{"compound": "tetragonal La4Cu4O4SSe3", "space_group": "No. 99", "method": "GGA-PBEsol", "lowest optical phonon frequency at Γ (imaginary shown as negative) [cm-1]": 67.83, "orientation-averaged phonon thermal conductivity at 300 K [W/(m·K)]": 2.372, "κL perpendicular to c at 300 K [W/(m·K)]": 3.043, "phonon thermal conductivity along the c-axis at 300 K [W/(m·K)]": 1.031, "κl,avg (300 K, no isotope scattering) [W/(m·K)]": 2.379}
{"compound": "tetragonal Al2S3", "space_group": "No. 141", "method": "r²SCAN", "B0 [GPa]": 79}
{"compound": "tetragonal BaMgSbF", "space_group": "No. 129", "method": "r2SCAN+rVV10", "heat of formation [eV atom⁻¹]": -2.22}
{"compound": "YAuSi", "space_group": "Pnma", "method": "GGA-PBEsol", "density of states within about 0.4 eV of the Fermi energy [states/eV per atom]": 0.416}
{"compound": "hexagonal BaSrZn2Si2", "space_group": "No. 187", "method": "r²SCAN", "atomic volume [Å³/atom]": 25.3}
{"compound": "tetragonal BaAuF4", "space_group": "No. 140", "method": "r2SCAN and HSE06", "ε∞": 2.52, "lattice contribution to the static dielectric constant": 4.06, "real part of the refractive index": 1.59, "birefringence": 0.050, "electronic zero-frequency reflectivity R(0)": 0.051, "electronic polarizability volume [Å³ per formula unit]": 8.71}
{"compound": "monoclinic Cu2ZnSiSe2S2", "space_group": "No. 5", "method": "r²SCAN", "κL along a at 300 K (BTE, r2SCAN) [W/(m·K)]": 5.66, "r2SCAN lattice thermal conductivity κL in the b direction at 300 K from the phonon Boltzmann equation [W/(m·K)]": 5.67, "c-axis phonon thermal conductivity κph at T = 300 K (Boltzmann transport equation, r²SCAN meta-GGA) [W/(m·K)]": 5.84, "phonon mean free path at 50% cumulative lattice thermal conductivity at 300 K (BTE, r2SCAN) [nm]": 172.3, "isotropic average of the lattice thermal conductivity tensor at 300 K without isotopic disorder (phonon Boltzmann equation, r2SCAN meta-GGA) [W/(m·K)]": 5.75, "fractional four-phonon contribution to the inverse lifetime of heat-carrying phonons at 300 K from Boltzmann transport theory at the r2SCAN level [%]": 12.3}
{"compound": "orthorhombic Cu3VTe2Se2", "space_group": "No. 35", "system": "(110) slab", "method": "RPBE", "remark": "relaxed again to a volume 12% larger than its try's", "RPBE ΔE_ads(*C) [eV]": 4.11}
{"compound": "orthorhombic Pd5Pt2Cu", "space_group": "No. 71", "method": "r²SCAN", "unscreened Drude ħω_p [eV]": 6.36, "minimum unscreened plasma energy over polarizations [eV]": 6.15, "plasmonic figure of merit −ε′/ε″ at 633 nm": 1.1, "solar energy absorption of an opaque layer [%]": 21, "light transmittance τv of a 10 nm layer [%]": 23, "hyperbolic bandwidth [eV]": 0.00}
{"compound": "orthorhombic Ba2TiZrO6", "space_group": "No. 38", "method": "GGA-PBEsol", "heat of formation [eV atom⁻¹]": -3.34}
{"compound": "amorphous Al2O3/crystalline TaC interface", "method": "r²SCAN", "remark": "a learned potential made the glass", "workfunction of the detached gate metal [eV]": 3.577, "rigid work of separation [J/m²]": 1.140}
{"compound": "ZnCo2Ga", "space_group": "Fm-3m", "method": "N12", "remark": "without LO-TO splitting", "ω_max(Γ) [cm-1]": 258}
{"compound": "cubic MgLuCu2", "space_group": "No. 225", "method": "r2SCAN+D4", "heat of formation [eV atom⁻¹]": -0.17}
{"compound": "monoclinic Bi2CoMnO6", "space_group": "No. 15", "system": "(111) slab, terminated by O (out of Bi2O2), with Bi2O (out of Bi2O2) and O beneath, from the bulk band edges", "method": "r2SCAN+U", "surface electron affinity χ [eV]": 3.83}
{"compound": "Engel's salt (KMgH9C2O10)", "system": "neutral O interstitial, 46-atom cell", "method": "GGA-PBEsol", "net magnetic moment of the simulation cell (spin only) [μ_B]": 2, "largest atomic spin magnetic moment [μ_B]": 1.538}
{"compound": "Nb(110) on a Ti-terminated Mn5Si3-type Ti5Si3(10−11) substrate", "method": "r2SCAN+rVV10", "W_sep [J/m²]": 4.02, "min(W_sep, 2γ_metal) [J/m²]": 4.02, "Young contact angle θY [deg]": 52, "interface spacing [Å]": 1.81}